Within LAK, L10 FePt (space group #123) (remark: not the ground state) is found to have a unit cell volume (2 atoms) of 29.02 Å³.

ZrRb2Cl2Br4 (space group #12) was studied in DFT-PBEsol, where its unit-cell volume equals 568.1 Å³, its number of atoms in the cell equals 18 and its volume per atom equals 31.56 Å³.